Calculated properties

[r2SCAN] rhombohedral Br6 Cs1 I1 (space group R-3m) (remark: without LO-TO splitting): highest zone-center phonon frequency = 190 cm⁻¹
[PET-MAD-S 1.6 (machine-learned potential)] Ta3Pt4Cu (space group Pmmm) (remark: without LO-TO splitting): highest zone-center phonon frequency = 190 cm⁻¹